formula; space group; functional; result
InAlSe₂; Pmn2₁; AM05; "cell volume V 198.3 Å³; number of formula units Z 2; volume per atom 24.79 Å³"
Mg₃Cu₂In; P4/mmm; PBEsol; unit cell volume (6 atoms) 104.7 Å³
Zr₃Ti₂Ag; P4/mmm; HISS; "unit cell volume 122.4 Å³; number of formula units Z 1"
Rb2CdGeTe4; Fddd; r2SCAN+rVV10; "unit-cell volume 2438 Å³; number of atoms in the cell 64; volume per atom 38.09 Å³"
Ta2O5; Cm; r2SCAN; "unit cell volume (Z = 20) 1828 Å³; volume per atom 13.06 Å³"
FeB₄; Pnnm; PBEsol; "conventional cell volume 70.38 Å³; number of formula units Z 2"
zinc-blende GaSb; -; PET-OMat-S+D3(BJ) (machine-learned potential); cell volume V (Z = 4) 230.3 Å³
SnHfSi₂O₈; P3m1; MACE-MPA-0+D3(BJ) (machine-learned potential); "unit cell volume (Z = 1) 267.6 Å³; volume per atom 22.30 Å³"
bcc Mo; -; PBEsol; "unit cell volume 30.72 Å³; number of atoms in the cell 2"
Cs₂TcO₄; Pnma; r2SCAN; "volume of the conventional unit cell 637.8 Å³; number of atoms in the cell 28"
AgGaGeSe4; I-4; PET-OMat-S (machine-learned potential); "unit cell volume 370.0 Å³; number of formula units Z 2"
BaCaZr₂O₆; Amm2; PBEsol; "cell volume V 286.5 Å³; number of formula units Z 2"
Cd₂HgZn₂S₅; R3m; r2SCAN+D3(BJ)+SOC; "unit-cell volume (hexagonal axes) 680.0 Å³; number of formula units Z 3"
In₄Al₄N₂AsP₅; Imm2; PBEsol; cell volume (32 atoms) 643.6 Å³
NiSi2; Fm-3m; revPBE; "volume of the unit cell 164.2 Å³; number of atoms in the cell 12"
Pt₄CoNi₃Ga₄; P1̄; PET-OMat-S (machine-learned potential); "volume of the unit cell 163.8 Å³; number of formula units Z 1; volume per atom 13.65 Å³"
CdMgSTe; I-4m2; PBEsol; "unit cell volume (16 atoms) 361.8 Å³; volume per atom 22.62 Å³"
PtAl₄; C2/m; r2SCAN; cell volume (10 atoms) 168.1 Å³
Pt₃TeSe₅; P3m1; PBE+D3(BJ); volume of the conventional unit cell (Z = 1) 183.5 Å³
CaMg₂Hg₂; I4/mmm; AM05; unit cell volume (Z = 2) 244.8 Å³
Pb2TeS; P4/mmm; PBEsol; unit cell volume (4 atoms) 121.5 Å³
RhSbTeO₆; P1̄; r2SCAN+rVV10; "unit-cell volume (Z = 4) 428.8 Å³; volume per atom 11.91 Å³"
RuCoNiGe₆; C2; PBE; "unit cell volume 291.0 Å³; number of atoms in the cell 18"
ZrSi2; Cmcm; PET-MAD-S 1.6 (machine-learned potential); "cell volume V 200.9 Å³; number of atoms in the cell 12; volume per atom 16.75 Å³"